{"compound": "MnLiF4", "space_group": "#109", "method": "r2SCAN+U", "distance to the convex hull [meV/atom]": 0.0, "mass per unit volume [g/cm³]": 3.43}